Cu5As (Cmmm, No. 65) / DFT (r2SCAN) / Im ε_inter at ħω = 0.5 eV: 60 / Im ε_inter at ħω = 0.75 eV: 33 / Im ε_inter at ħω = 1 eV: 24 / Im ε_inter at ħω = 1.25 eV: 19 / Im ε_inter at ħω = 1.5 eV: 15 / Im ε_inter at ħω = 2 eV: 13
Y3Ni2PdIn3 (P-62m, No. 189) / DFT (r2SCAN) / Im ε_inter at ħω = 3 eV: 13 / Im ε_inter at ħω = 5 eV: 6.2
Mg2Ir3Zn6 (C2/m, No. 12) / DFT (r2SCAN) / Im ε_inter at ħω = 3 eV: 14 / Im ε_inter at ħω = 5 eV: 9.5
hexagonal Fe2P / DFT (r2SCAN) / Im ε_inter at ħω = 3 eV: 16 / Im ε_inter at ħω = 5 eV: 8.9
PuSF (P4/nmm, No. 129) / DFT (r2SCAN) / Im ε_inter at ħω = 3 eV: 1.5 / Im ε_inter at ħω = 5 eV: 5.0
YRuPtGe2 (I-4m2, No. 119) / DFT (r2SCAN) / Im ε_inter at ħω = 0.5 eV: 35 / Im ε_inter at ħω = 0.75 eV: 33 / Im ε_inter at ħω = 1 eV: 25 / Im ε_inter at ħω = 1.25 eV: 20 / Im ε_inter at ħω = 1.5 eV: 19 / Im ε_inter at ħω = 2 eV: 19
MgZrIr2 (P4/mmm, No. 123) / DFT (r2SCAN) / Im ε_inter at ħω = 3 eV: 11 / Im ε_inter at ħω = 5 eV: 14
W2MoB (Cmcm, No. 63) / DFT (r2SCAN) / Im ε_inter at ħω = 3 eV: 21 / Im ε_inter at ħω = 5 eV: 15
Na3Zn4F12 (Im-3) / DFT (r2SCAN) / Im ε_inter at ħω = 0.5 eV: 2.2 / Im ε_inter at ħω = 0.75 eV: 0.49 / Im ε_inter at ħω = 1 eV: 0.19 / Im ε_inter at ħω = 1.25 eV: 0.27 / Im ε_inter at ħω = 1.5 eV: 0.29 / Im ε_inter at ħω = 2 eV: 0.51
Ba2LaYS4 (P2/m, No. 10) / r2SCAN+rVV10 / Im ε_inter at ħω = 3 eV: 0.35 / Im ε_inter at ħω = 5 eV: 4.1
Mg5Pd6In (Immm, No. 71) / DFT (r2SCAN) / Im ε_inter at ħω = 0.5 eV: 66 / Im ε_inter at ħω = 0.75 eV: 20 / Im ε_inter at ħω = 1 eV: 9.2 / Im ε_inter at ħω = 1.25 eV: 5.5 / Im ε_inter at ħω = 1.5 eV: 4.4 / Im ε_inter at ħω = 2 eV: 6.0
SrMg4Cu2 (P4_2/mnm, No. 136) / DFT (r2SCAN) / Im ε_inter at ħω = 0.5 eV: 88 / Im ε_inter at ħω = 0.75 eV: 66 / Im ε_inter at ħω = 1 eV: 45 / Im ε_inter at ħω = 1.25 eV: 31 / Im ε_inter at ħω = 1.5 eV: 23 / Im ε_inter at ħω = 2 eV: 14
Sc5NiCu4 (P4/mmm, No. 123) / DFT (r2SCAN) / Im ε_inter at ħω = 0.5 eV: 74 / Im ε_inter at ħω = 0.75 eV: 26 / Im ε_inter at ħω = 1 eV: 10 / Im ε_inter at ħω = 1.25 eV: 6.1 / Im ε_inter at ħω = 1.5 eV: 5.5 / Im ε_inter at ħω = 2 eV: 6.1
Sr2LaSi6 (P6/mmm) / DFT (r2SCAN) / Im ε_inter at ħω = 3 eV: 10 / Im ε_inter at ħω = 5 eV: 8.7
GaAl2Ge (R3m, No. 160) / DFT (r2SCAN) / Im ε_inter at ħω = 3 eV: 28 / Im ε_inter at ħω = 5 eV: 4.7
Y8Sn3BiTe4 (R-3m) / r2SCAN+rVV10 / Im ε_inter at ħω = 0.5 eV: 1.1 / Im ε_inter at ħω = 0.75 eV: 4.2 / Im ε_inter at ħω = 1 eV: 8.4 / Im ε_inter at ħω = 1.25 eV: 12 / Im ε_inter at ħω = 1.5 eV: 13 / Im ε_inter at ħω = 2 eV: 12
BaHfSe3 (C222_1, No. 20) / r2SCAN+rVV10 / Im ε_inter at ħω = 3 eV: 7.6 / Im ε_inter at ħω = 5 eV: 9.3
Zr6CoNi (I4/mmm, No. 139) / DFT (r2SCAN) / Im ε_inter at ħω = 3 eV: 15 / Im ε_inter at ħω = 5 eV: 9.3
Ba2Ag3Ga4Sn (P-4m2, No. 115) / DFT (r2SCAN) / Im ε_inter at ħω = 3 eV: 11 / Im ε_inter at ħω = 5 eV: 5.3
SrGa4Sn4 (P4_2/nmc, No. 137) / DFT (r2SCAN) / Im ε_inter at ħω = 3 eV: 12 / Im ε_inter at ħω = 5 eV: 3.2
CaLa4Y3S8 (R-3m) / DFT (r2SCAN) / Im ε_inter at ħω = 0.5 eV: 40 / Im ε_inter at ħω = 0.75 eV: 9.7 / Im ε_inter at ħω = 1 eV: 4.0 / Im ε_inter at ħω = 1.25 eV: 2.3 / Im ε_inter at ħω = 1.5 eV: 1.7 / Im ε_inter at ħω = 2 eV: 1.9
CaAg2Au (Cmcm, No. 63) / DFT (r2SCAN) / Im ε_inter at ħω = 3 eV: 3.8 / Im ε_inter at ħω = 5 eV: 4.4
SrPdBi3 (Pmn2_1, No. 31) / r2SCAN+rVV10 / Im ε_inter at ħω = 0.5 eV: 68 / Im ε_inter at ħω = 0.75 eV: 38 / Im ε_inter at ħω = 1 eV: 30 / Im ε_inter at ħω = 1.25 eV: 27 / Im ε_inter at ħω = 1.5 eV: 23 / Im ε_inter at ħω = 2 eV: 18
ScAg2Sb (P4/mmm, No. 123) / DFT (r2SCAN) / Im ε_inter at ħω = 3 eV: 14 / Im ε_inter at ħω = 5 eV: 7.9
Y2Mg2Cu3 (C2/m, No. 12) / DFT (r2SCAN) / Im ε_inter at ħω = 0.5 eV: 99 / Im ε_inter at ħω = 0.75 eV: 61 / Im ε_inter at ħω = 1 eV: 36 / Im ε_inter at ħω = 1.25 eV: 25 / Im ε_inter at ħω = 1.5 eV: 19 / Im ε_inter at ħω = 2 eV: 14
BaIr2Zn3 (Cmcm, No. 63) / DFT (r2SCAN) / Im ε_inter at ħω = 0.5 eV: 71 / Im ε_inter at ħω = 0.75 eV: 56 / Im ε_inter at ħω = 1 eV: 39 / Im ε_inter at ħω = 1.25 eV: 22 / Im ε_inter at ħω = 1.5 eV: 21 / Im ε_inter at ħω = 2 eV: 14
D024 ZrPt3 (P63/mmc) / DFT (r2SCAN) / Im ε_inter at ħω = 3 eV: 30 / Im ε_inter at ħω = 5 eV: 12
BiAlTaO6 (P312, No. 149) / DFT (r2SCAN) / Im ε_inter at ħω = 0.5 eV: 0.00 / Im ε_inter at ħω = 0.75 eV: 0.00 / Im ε_inter at ħω = 1 eV: 0.25 / Im ε_inter at ħω = 1.25 eV: 1.6 / Im ε_inter at ħω = 1.5 eV: 1.6 / Im ε_inter at ħω = 2 eV: 4.2
Ni5Zn2Al (I4/mmm, No. 139) / DFT (r2SCAN) / Im ε_inter at ħω = 0.5 eV: 70 / Im ε_inter at ħω = 0.75 eV: 48 / Im ε_inter at ħω = 1 eV: 49 / Im ε_inter at ħω = 1.25 eV: 46 / Im ε_inter at ħω = 1.5 eV: 30 / Im ε_inter at ħω = 2 eV: 15
TiTaZn2 (P4/mmm, No. 123) / DFT (r2SCAN) / Im ε_inter at ħω = 0.5 eV: 33 / Im ε_inter at ħω = 0.75 eV: 27 / Im ε_inter at ħω = 1 eV: 21 / Im ε_inter at ħω = 1.25 eV: 22 / Im ε_inter at ħω = 1.5 eV: 20 / Im ε_inter at ħω = 2 eV: 17
ThCr2Si2 (I4/mmm) / DFT (r2SCAN) / Im ε_inter at ħω = 3 eV: 16 / Im ε_inter at ħω = 5 eV: 10
Cs2CrCl4 (I4/mmm, No. 139) / r2SCAN+U+rVV10 / Im ε_inter at ħω = 3 eV: 0.04 / Im ε_inter at ħω = 5 eV: 0.48